Computed values

TaGaBa4O8 (space group Cmmm, orthorhombic) by r²SCAN => phonon contribution to the entropy (T = 50 K) 32 J/(mol K), phonon contribution to the entropy (T = 100 K) 109 J/(mol K), phonon contribution to the entropy (T = 200 K) 252 J/(mol K), phonon contribution to the entropy (T = 298 K) 361 J/(mol K), phonon contribution to the entropy (T = 600 K) 584 J/(mol K), phonon contribution to the entropy (T = 1000 K) 756 J/(mol K)
BiMg2S (space group R-3m, rhombohedral) by r²SCAN => formation energy relative to the convex hull 108 meV atom⁻¹, E_coh 3.03 eV/atom, total DOS at the Fermi energy 0.22 per eV per atom, unenhanced Sommerfeld coefficient γ 2.04 mJ/(mol K²), crystallographic density D_x 5.42 g/cm³, heat of formation with spin-orbit effects included -0.856 eV/atom